Simulation summary

AlHF₂ (C2/c) was studied in PET-OMAD-S (machine-learned potential), where its volume of the unit cell equals 170.3 Å³, its number of atoms in the cell equals 16 and its volume per atom equals 10.65 Å³.
Cr₃Ni (Pm3̄n) was studied in r2SCAN, where its unit-cell volume equals 87.98 Å³ and its number of atoms in the cell equals 8.
Within EAM (force field), FePtPdNi (Pmm2) is found to have a conventional cell volume (12 atoms) of 155.5 Å³ and a volume per atom of 12.96 Å³.
Within r2SCAN+rVV10, chromium diselenide (CrSe₂) (Fd3̄m) is found to have a unit cell volume of 994.6 Å³ and a number of formula units Z of 16.